Simulation summary

BaCaMnSe3 in Cmcm; r²SCAN+rVV10; band gap pressure coefficient: -64.1 meV/GPa; theoretical volumetric deformation potential of the energy gap: 2.42 eV; theoretical volume deformation potential of the minimum direct band gap: 1.29 eV; fractional change in magnetic moment per fractional change in volume: 0.07; bulk modulus under hydrostatic loading: 37.7 GPa
Ba$_{2}$NNbO$_{3}$ in #71; r²SCAN; band gap pressure coefficient: -8.8 meV/GPa; theoretical volumetric deformation potential of the energy gap: 1.05 eV; theoretical volume deformation potential of the minimum direct band gap: 1.05 eV; bulk modulus under hydrostatic loading: 119 GPa
Rb6HgSe4 in P63mc; r²SCAN+rVV10; band gap pressure coefficient: 17.9 meV/GPa; theoretical volumetric deformation potential of the energy gap: -0.33 eV; theoretical volume deformation potential of the minimum direct band gap: -0.33 eV; bulk modulus under hydrostatic loading: 18.5 GPa
F$_{5}$O$_{2}$Zr in #65; r²SCAN+rVV10; band gap pressure coefficient: 108 meV/GPa; theoretical volumetric deformation potential of the energy gap: -4.63 eV; theoretical volume deformation potential of the minimum direct band gap: -4.51 eV; fractional change in magnetic moment per fractional change in volume: 2.06; bulk modulus under hydrostatic loading: 42.7 GPa
TlAgSnF6 in P312; r²SCAN; band gap pressure coefficient: 29.2 meV/GPa; theoretical volumetric deformation potential of the energy gap: -0.55 eV; theoretical volume deformation potential of the minimum direct band gap: -0.80 eV; bulk modulus under hydrostatic loading: 18.8 GPa
IO$_{5}$Rb$_{3}$ in #63; r²SCAN; band gap pressure coefficient: 32.8 meV/GPa; theoretical volumetric deformation potential of the energy gap: -0.99 eV; theoretical volume deformation potential of the minimum direct band gap: -0.99 eV; bulk modulus under hydrostatic loading: 30.3 GPa
C10H10LiNO3 in C2; r²SCAN+rVV10; band gap pressure coefficient: -83.0 meV/GPa; theoretical volumetric deformation potential of the energy gap: 1.20 eV; theoretical volume deformation potential of the minimum direct band gap: 1.30 eV; bulk modulus under hydrostatic loading: 14.4 GPa
Ba$_{2}$O$_{5}$S in #12; r²SCAN; band gap pressure coefficient: 22.5 meV/GPa; theoretical volumetric deformation potential of the energy gap: -0.78 eV; theoretical volume deformation potential of the minimum direct band gap: -0.95 eV; bulk modulus under hydrostatic loading: 34.8 GPa
C$_{20}$H$_{14}$N$_{2}$ in #2; r²SCAN+rVV10; band gap pressure coefficient: -42.0 meV/GPa; theoretical volumetric deformation potential of the energy gap: 0.46 eV; theoretical volume deformation potential of the minimum direct band gap: 0.21 eV; bulk modulus under hydrostatic loading: 10.9 GPa
Ho$_{3}$O$_{7}$Ta in #20; r²SCAN (remark: 4f levels left out); band gap pressure coefficient: -0.7 meV/GPa; theoretical volumetric deformation potential of the energy gap: 0.11 eV; bulk modulus under hydrostatic loading: 151 GPa
Zr2Ni2AlBi in I-42d; r²SCAN; band gap pressure coefficient: 6.8 meV/GPa; theoretical volumetric deformation potential of the energy gap: -0.84 eV; theoretical volume deformation potential of the minimum direct band gap: -1.00 eV; bulk modulus under hydrostatic loading: 124 GPa
silver(I) tetrafluoroborate (AgBF$_{4}$) in #63; r²SCAN; band gap pressure coefficient: 4.3 meV/GPa; theoretical volumetric deformation potential of the energy gap: -0.14 eV; bulk modulus under hydrostatic loading: 32.2 GPa